CrPt6Cu (space group P4/mmm, No. 123), P4/mmm order with 33% unlike pairs
functional: MACE-MPA-0 (machine-learned potential)
E − E(Fm-3m ordering): -4.742 meV/atom